Simulation summary

Task: estimate the r2SCAN result for MoBa2O5 [P1, no. 1].
Answer: elastic constant (C45) -1.4 GPa, elastic constant (C46) 0.0 GPa and elastic constant (C56) 0.0 GPa

Task: estimate the r2SCAN result for LaPt2B [P6222].
Answer: elastic constant (C11) 197 GPa, elastic constant (C12) 121 GPa, elastic constant (C13) 111 GPa, elastic constant (C33) 159 GPa and elastic constant (C44) 33.8 GPa